Simulation summary

When TiNi2Al5 in I4/mmm is calculated with r²SCAN, the conventional cell volume is 218.6 Å³, the number of atoms in the cell is 16 and the volume per atom is 13.67 Å³. When Er$_2$GaS in Cmcm is calculated with r²SCAN+rVV10, the unit cell volume (16 atoms) is 339.7 Å³ and the volume per atom is 21.23 Å³. When Ti$_2$SiGe in Amm2 is calculated with LAK, the cell volume V is 125.3 Å³ and the number of formula units Z is 2. We ran r²SCAN on YCuSnS3 in No. 11 and found that its unit cell volume is 264.9 Å³ and its number of atoms in the cell is 12.